Simulation summary

We ran PBEsol+D3 on rock-salt NaBr and found that its hole mass (harmonic mean over directions) is 0.928 m_e.
When BN (space group Cmme) is calculated with r2SCAN+D4, the lowest optical vibration is 124 cm⁻¹, the highest vibration at Γ, with the longitudinal shift is 1653 cm⁻¹ and the total width of the hyperbolic ranges is 435 cm⁻¹.